Calculated properties

We ran PBEsol on Ca4Mg2BiAsSb2 in Pm, monoclinic and found that its cell volume (10 atoms) is 280.3 Å³ and its volume per atom is 28.03 Å³. When MgCu5S5Se in P3m1, trigonal is calculated with PBEsol, the cell volume (12 atoms) is 217.6 Å³. We ran r2SCAN+U on AgCrF5 in C2/m, monoclinic and found that its conventional cell volume (Z = 2) is 197.8 Å³. We ran r²SCAN on La2Zn6Ge3 in P-62m and found that its volume of the unit cell is 210.9 Å³ and its number of atoms in the cell is 11. We ran PBEsol on SmBiV2O8 in I-4m2, tetragonal and found that its volume of the unit cell is 337.2 Å³, its number of atoms in the cell is 24 and its volume per atom is 14.05 Å³. We ran r²SCAN on Y3BiS6 in P21/m, monoclinic and found that its conventional cell volume (20 atoms) is 480.6 Å³. When SnReS4 in R3m, rhombohedral is calculated with LDA, the volume of the conventional unit cell (hexagonal axes) is 338.8 Å³ and the number of formula units Z is 3. When Na3PbCl6 in P21/c, monoclinic is calculated with r2SCAN+rVV10, the cell volume is 496.0 Å³, the number of formula units Z is 2 and the volume per atom is 24.80 Å³.